Calculated properties

W<sub>2</sub>S<sub>3</sub>Se [Cm, No. 8] by GFN1-xTB (tight binding) → conventional cell volume (24 atoms) 415.2 Å³
AlGeTe [R-3m, No. 166] by r2SCAN meta-GGA → conventional cell volume (hexagonal axes) 523.4 Å³, number of atoms in the cell 18
TiIr<sub>2</sub>PtSi<sub>4</sub> [Pm, No. 6] by DFT (PBEsol) → conventional cell volume 118.9 Å³, number of atoms in the cell 8
Sr<sub>4</sub>SiAs<sub>4</sub> [P-43n, No. 218] by r2SCAN+rVV10 → conventional cell volume 2055 Å³, number of atoms in the cell 72